First-principles data

We ran HSE on Ag2InBS4 (I-4, No. 82) ((001)-plane biaxial strain: +2%) and found that its calculated smallest direct gap is 2.360 eV. We ran MS0 on PtSi2O4 (P21/c, No. 14) (-2% [100] uniaxial strain) and found that its calculated smallest direct gap is 1.447 eV.